- Hf2ZnC (space group R-3m): HSE (remark: doubtful: it includes the strain energy of another functional's geometry) E_form -0.64 eV atom⁻¹
- Sr4Ca3 (space group Immm): r²SCAN distance between the nearest strontium and calcium atoms 3.99 angstrom